Calculated properties

Task: estimate the r2SCAN result for Sc6RhBi2 [P-62m].
Answer: total magnetic moment 3.26 μB/formula unit

Task: estimate the r2SCAN result for Ca2Mn2As2O [C2/m].
Answer: net magnetic moment 0.00 μB per formula unit

Task: estimate the PBEsol result for MnNi15 [Pm-3m] (remark: another spin order may be lower).
Answer: magnetic moment 9.64 μB/formula unit

Q: What does PBE0 give for β-HfB2O5?
A: The net magnetisation is 0.00 μB per formula unit.

Task: estimate the revTPSS result for ScFeO3 [R3m] (remark: other calculations of this phase find no net moment).
Answer: total magnetic moment 2.51 μB per formula unit

Task: estimate the r2SCAN result for Co3Ni5 [P2/m].
Answer: net magnetisation 9.18 μB per formula unit

Q: What does r2SCAN give for Fe5Pd [P4/nmm]?
A: The net magnetisation is 13.9 μB per formula unit.

Q: What does r2SCAN+rVV10 give for MoGa32Sn7Sb16Te8 [P-42m]?
A: The magnetic moment is 0.00 μB per formula unit.

Task: estimate the r2SCAN+U result for TlSrPuCl6 [P-31c].
Answer: total magnetic moment 5.00 μB/formula unit

Task: estimate the r2SCAN+rVV10 result for TlIn3AsP3 [Pmm2].
Answer: total spin moment per formula unit 0.00 μB

Q: What does PBEsol give for Y4MnRe5Ni2Si8 [I-42m] (remark: another spin order may be lower)?
A: The total magnetic moment per formula unit is 2.31 μB.

Q: What does r2SCAN give for Zr3NbN2 [Cmcm]?
A: The magnetic moment is 0.00 μB/formula unit.

Task: estimate the r2SCAN result for B5SeS4 [C2/m].
Answer: total magnetic moment per formula unit 0.00 μB

Q: What does rev-vdW-DF2 give for CuMnO2 [C2/m] (remark: in its own antiferromagnetic order)?
A: The magnetic moment is 0.00 μB per formula unit.

Task: estimate the PBE result for Lu5Fe15C4 [P4/mmm] (remark: another spin order may be lower).
Answer: net moment per formula unit 18.74 μB

Task: estimate the PBE result for Lu7Ir2Se2 [Imm2].
Answer: net magnetisation 0.00 μB per formula unit

Task: estimate the r2SCAN result for MgNiV4O8 [Cc].
Answer: total spin moment 0.00 μB/formula unit

Task: estimate the r2SCAN result for MgSc2Te4 [Fd-3m].
Answer: net moment per formula unit 0.00 μB

Q: What does r2SCAN+rVV10 give for K2PdAs [Cmcm]?
A: The total spin moment is 0.51 μB per formula unit.

Task: estimate the rVV10 result for L12 CrNi3.
Answer: total spin moment per formula unit 2.17 μB

Q: What does r2SCAN give for La11Mg9Ag4 [Cmmm]?
A: The total magnetic moment is 0.52 μB/formula unit.

Task: estimate the r2SCAN result for U2SbN2 [I4/mmm].
Answer: total magnetic moment per formula unit 3.0 μB

Q: What does r2SCAN give for TlAlO2 [I-42d]?
A: The total magnetic moment per formula unit is 0.00 μB.

Q: What does r2SCAN give for C15 HfFe2 [Fd-3m]?
A: The magnetic moment is 3.68 μB per formula unit.

Q: What does PBEsol give for VCr3Pt12 [Im-3m] (remark: another spin order may be lower)?
A: The magnetic moment is 9.19 μB/formula unit.

Q: What does r2SCAN+U give for Cu5F8 [C2/m]?
A: The total spin moment per formula unit is 0.00 μB.

Task: estimate the PBEsol result for HfMnRhCu [P-42m] (remark: another spin order may be lower).
Answer: magnetic moment 3.54 μB per formula unit

Q: What does r2SCAN+U give for CaTiO3 [R-3c]?
A: The total magnetic moment is 0.00 μB/formula unit.

Q: What does PBE give for Ba2ZrFeO6 [Fm-3m] (remark: doubtful; other calculations of this phase find no net moment)?
A: The total magnetic moment is 2.0 μB/formula unit.

Q: What does r2SCAN+rVV10 give for CdCN2 [R-3m]?
A: The net magnetic moment is 0.00 μB per formula unit.

Task: estimate the r2SCAN result for K3Fe2H9 [P63/mmc].
Answer: total magnetic moment per formula unit 0.00 μB

Q: What does TPSS give for cubic double perovskite Sr2IrNiO6 (remark: other calculations of this phase find no net moment)?
A: The magnetic moment is 5.00 μB/formula unit.